Simulation summary

WS₄ (tungsten sulfide) (C2/c, #15) was studied in r²SCAN+rVV10, where its net magnetization equals 0.00 μB/atom.
Within r²SCAN, Y₂Cu₄Ga₃Sn intermetallic (P-4m2, #115) is found to have a plasma energy of 5.49 eV, a r.m.s. Fermi speed of 7.09 ×10⁵ m/s, a ρλ of 12.1 ×10⁻¹⁶ Ω m², a smallest intraband plasma frequency of 4.71 eV, a max. plasma freq. of 5.84 eV and a ρλ along the most favorable axis of 10.7 ×10⁻¹⁶ Ω m².
AlGa₃P₄ (aluminum gallium phosphide) (P3m1, #156) ([0001], [1-100] shear strain component = +3.6%) was studied in HSE06, where its calculated Eg^dir equals 2.241 eV, its total energy per atom referenced to zero strain equals 3.689 meV atom⁻¹ and its tangential stress equals 1.603 GPa.
Within HSE06 + spin-orbit coupling, holes in Ag2CdSiS4 (I-42m) is found to have a (PF/τ)_max (300 K) of 9.6 ×10¹⁰ W/(m K² s), a (PF/τ)_max (600 K) of 23 ×10¹⁰ W/(m K² s) and a (PF/τ)_max (900 K) of 36 ×10¹⁰ W/(m K² s).